Calculated properties

Formula; Symmetry; Case; Method; Result
RbFeCoAs2; I-4m2, no. 119; -; DFT (r2SCAN); "minimum Co–As interatomic distance 2.37 Å; minimum Fe–As interatomic distance 2.37 Å; minimum Rb–As interatomic distance 3.57 Å"
TiAl(110) covered by LaH2(111); -; -; r²SCAN+rVV10; "W_sep 1.73 J m⁻²; shortest film–substrate distance 1.87 Å; ΔΦ (film relative to the substrate) -1.54 eV"
CaPd2In7; I4/mmm, no. 139; neutral In vacancy (V_In) (5-fold site), 30-atom supercell; MS-B86bl; DOS within ~0.4 eV of EF 0.403 states/eV per atom
KAg2CuTe2; C2/m, no. 12; -; r²SCAN+rVV10; "average partial charge on potassium by Bader partitioning 0.80 e; average partial charge on silver by Bader partitioning 0.09 e; average partial charge on copper by Bader partitioning 0.22 e; average partial charge on tellurium by Bader partitioning -0.60 e"
Ti2CuAl; P4/mmm, no. 123; -; DFT (r2SCAN); "Ti 3d contribution to N(EF) in states per eV per Ti atom 0.83; Cu 3d contribution to N(EF) in states per eV per Cu atom 0.13; Al 3p contribution to N(EF) in states per eV per Al atom 0.14"
GaAs0.625P0.375/Al0.5Ga0.5As0.625P0.375 on GaAs(001); -; -; HSE06 with spin–orbit coupling; "ΔEc (second layer relative to the first layer) -0.0267 eV; ΔEv (first layer relative to the second layer) 0.306 eV; calculated Eg(first layer) 1.62 eV; calculated Eg(second layer) 1.90 eV"
Ba3BN3; P4/mmm, no. 123; -; DFT (r2SCAN); electronic band gap at the r2SCAN level without SOC 0.81 eV
Sr2NH; R-3m, no. 166; -; DFT (r2SCAN); CBM effective mass 0.72 m₀